Within DFT (r2SCAN), CsK$_2$Ga$_9$ [I$\bar{4}$m2, No. 119] is found to have a mean Bader charge on cesium atoms of 0.63 e, a mean Bader charge on potassium atoms of 0.78 e and a mean Bader charge on gallium atoms of -0.24 e.